Computed values

K3LiO6Pb2 in C2/m by r2SCAN+SOC → spin-orbit-induced spin splitting in the valence band 0.00 meV, valence-band spin-splitting constant 0.00 eV Å, spin splitting of the conduction band 0.00 meV, spin-splitting strength α in the conduction band 0.00 eV Å
KTaF6 in Fm-3m by r2SCAN+SOC → spin-orbit-induced spin splitting in the valence band 0.00 meV, valence-band spin-splitting constant 0.00 eV Å, conduction-band spin-orbit splitting ΔSO 0.48 eV, spin splitting of the conduction band 0.00 meV, spin-splitting strength α in the conduction band 0.00 eV Å
C14H15FN4O4 in P-1 by r2SCAN+SOC → spin-orbit-induced spin splitting in the valence band 0.00 meV, valence-band spin-splitting constant 0.00 eV Å, spin splitting of the conduction band 0.00 meV, spin-splitting strength α in the conduction band 0.00 eV Å
potassium sodalite (Al3ClK4O12Si3) by r2SCAN+SOC → spin-orbit-induced spin splitting in the valence band 0.00 meV, spin splitting of the conduction band 0.00 meV